First-principles data

- hexagonal Ce₃FeInS₇ in P6₃, No. 173: DFT-r2SCAN dNN(In–S) 2.41 Å, dNN(Fe–S) 2.51 Å, dNN(Ce–S) 2.85 Å
- BaScZn2 in P4/mmm: DFT-r2SCAN smallest zinc–zinc separation d_min 2.74 Å, dNN(Sc–Zn) 2.88 Å, dNN(Ba–Zn) 3.53 Å
- tetragonal MgCoSb in P4/nmm, No. 129: DFT-r2SCAN ρ × λ (worst axis) 69.3 ×10⁻¹⁶ Ω m²
- ScSeAt in Pmmn: r²SCAN shifted to the HSE06 gap+SOC theoretical E_onset − Eg 0.35 eV, threshold energy for direct absorption of 10 per micrometer 2.25 eV, optical absorption coefficient for vertical transitions at a wavelength of 589 nm 4.8 per μm, ideal solar cell efficiency η (thickness L = 0.5 μm, direct absorption) 22.0 %